DFT results

[HSE06] ordered Sn0.25Ge0.75Te (Pmn21, No. 31), (110) face, half a plane of Te termination above Ge, from the bulk band edges: surface ionization energy = 4.53 eV
[PBEsol] Y4RuNi3 (I4/mmm, No. 139), biaxially strained by -1.5% in the (001) plane: volume = 18.3 Å³ per atom
[r²SCAN+rVV10] Au2Zn3 (Cmcm): net magnetic moment = 0.00 μB per atom
[r²SCAN] Mg8Ga (I4/mmm, No. 139), (100) face, Mg2Ga termination above 2 Mg: work function = 3.75 eV
[r²SCAN+rVV10] Rb2NpI2Br4 (C2/m, No. 12): sizes of spin moments (with spin-orbit coupling, Np) = 2.83 μB
[r²SCAN+rVV10] BaLaAg2Sb2 (P-3m1, No. 164): colour CIELAB (L*) = 75, colour CIELAB (a*) = -1, colour CIELAB (b*) = 9, colour CIELAB (C*) = 9
[r²SCAN+rVV10] amorphous Al73Si16Zr11 oxide (remark: a learned potential made the glass): Cahill-Pohl minimum thermal conductivity at 300 K = 1.3 W/(m K), Cahill-Pohl minimum thermal conductivity at high temperature = 1.6 W/(m K), longitudinal speed of sound = 7.20 km/s, transverse speed of sound = 3.94 km/s
[optPBE-vdW] C18H10Cl2N2O4 (P21/c) (remark: without LO-TO splitting): highest zone-center phonon frequency = 3135 cm⁻¹
[r²SCAN] NbMo2Cr (F-43m, No. 216): magnetisation = 0.12 T, spin polarisation at Fermi level = -26 %
[PBEsol] Rb6H4IBr (C2/m, No. 12): lowest optical phonon at the zone centre (negative if imaginary) = 32.32 cm⁻¹, mean electronic relative permittivity = 2.905, long-wavelength refractive index (mean over directions) = 1.704
[r²SCAN] Sr3RuN3 (Cmcm): energy above hull = 0.0 meV/atom, cohesive energy = 4.44 eV/atom, density = 5.25 g/cm³
[r²SCAN] CdHg2Zn2Se5 (R3m), +3.6% biaxial strain in the (0001) plane, other dimensions held: calculated smallest direct gap = 0.197 eV
[r²SCAN] BaPtTeO6 (P312, No. 149): rms displacement at 298 K (Ba, c) = 0.077 Å, rms displacement at 298 K (Ba, perpendicular to c) = 0.097 Å, rms displacement at 298 K (Pt, c) = 0.079 Å, rms displacement at 298 K (Pt, perpendicular to c) = 0.059 Å, rms displacement at 298 K (Te, c) = 0.079 Å, rms displacement at 298 K (Te, perpendicular to c) = 0.060 Å
[r²SCAN] molybdenum(III) oxide, (10-11) slab, slab thickness of about 10 Å: density of states within about 0.2 eV of the Fermi level = 0.322 states/eV per atom
[r²SCAN] Ca2BiPO6 (Cmc21): volume = 14.1 Å³ per atom
[r²SCAN] Fe8Co16BeSn7 (Fm-3m, No. 225): formation energy = -0.06 eV per atom